compound, space group, system, method, remark, result
BaPtSn₃, No. 107, -, r2SCAN, -, ρ_a(300 K) 20 μΩ cm; ρ (I ∥ c) at 300 K 27 μΩ cm
Na₂SrMg(PO₄)₂, No. 15, mobile holes (h⁺), r2SCAN+SOC, "The holes are so heavy that they may hop rather than move in bands, which the calculation assumes", maximum PF/τ at 900 K 17 ×10¹⁰ W/(m K² s)
Pr₈YGa, No. 123, -, PBEsol, 4f moments left out, net magnetic moment μ 0.00 μ_B/atom
Ca3Au2Hg2Sb4, P-3m1, -, PBEsol, -, formation energy from the elements -0.60 eV/atom